- CaCu(SeO3)2 in C2/c, no. 15: r2SCAN+U maximum magnetic moment on an individual atom 0.68 μ_B, magnetisation μ_0M 0.00 T, energy of the lowest non-ferromagnetic order relative to the ferromagnetic state -4 meV per magnetic atom
- Rb6Fe6SnSi17O48 in P1: r2SCAN+U maximum magnetic moment on an individual atom 3.85 μ_B, magnetisation μ_0M 0.00 T, energy of the lowest non-ferromagnetic order relative to the ferromagnetic state -6 meV per magnetic atom
- ZrCo3Ge3 in I4/mmm, no. 139: r2SCAN (remark: the magnetic order is undecided) maximum magnetic moment on an individual atom 0.83 μ_B, magnetisation μ_0M 0.11 T, modulus of the electron spin polarization P(E_F) 4 %, energy of the lowest non-ferromagnetic order relative to the ferromagnetic state -1 meV per magnetic atom
- KMo3O8 in C2/c: r2SCAN+U maximum magnetic moment on an individual atom 1.65 μ_B, magnetisation μ_0M 0.00 T, energy of the lowest non-ferromagnetic order relative to the ferromagnetic state -10 meV per magnetic atom